Simulation summary

| Formula | Symmetry | Method | Formation energy [eV atom⁻¹] |
|---|---|---|---|
| Tl3DyBi2S6 | C2/m | r2SCAN+rVV10 | -0.92 |
| post-perovskite calcium tin oxide | - | r2SCAN meta-GGA | -2.47 |
| Rb2TiMo3O12 | C2 | r2SCAN meta-GGA | -2.37 |
| TaNi | P4/mmm | HSE06 hybrid DFT | -0.07 |